- 4H-SiC: Tersoff (force field) volume of the conventional unit cell 82.84 Å³, number of formula units Z 4